Calculated properties

1. cadmoindite (cadmium indium sulfide): HSE06 calculated least direct gap 2.36 eV, density 4.82 g/cm³, energy above competing phases -32 meV/atom [lab value: smallest direct gap = 2.5 eV (300 K, reflectivity), density = 4.934 g/cm³ (spinel, X-ray density)]
2. ordered PtBr0.5Cl1.5 in #4: r2SCAN+rVV10 calculated least direct gap 1.39 eV
3. CaGeP2 in I-42d: HSE06 calculated least direct gap 2.32 eV
4. LiBeP in #186: r2SCAN+rVV10 calculated least direct gap 2.17 eV
5. Mo2S2ICl in Imm2: HSE06+D3 calculated least direct gap 1.95 eV, density 5.80 g/cm³, energy above competing phases 18 meV/atom
6. NaY2CuS4 in Cmcm: HSE06 calculated least direct gap 2.00 eV
7. ThTe2I2 in #12: HSE06 calculated least direct gap 1.58 eV
8. plumbic chloride in #11: PBE calculated least direct gap 2.65 eV
9. ScMgCuAsP in #156: HSE06 calculated least direct gap 1.51 eV
10. lithium orthoniobate in #31: HSE06 calculated least direct gap 7.27 eV, density 3.28 g/cm³, energy above competing phases -27 meV/atom
11. K2ZnSnAs2 in P3m1: HSE06 calculated least direct gap 1.01 eV
12. cesium hexafluorohafnate in #164: PBE0 calculated least direct gap 10.15 eV, density 5.02 g/cm³
13. NaLa(CO3)2 in #26: HSE06 calculated least direct gap 6.69 eV, density 3.88 g/cm³, energy above competing phases -18 meV/atom
14. AsPO4 in P1: HSE06 calculated least direct gap 5.79 eV, density 3.41 g/cm³
15. phosphoryl bromide in #62: HSE06 calculated least direct gap 4.50 eV
16. P2O5 in Fdd2: HSE06 calculated least direct gap 7.67 eV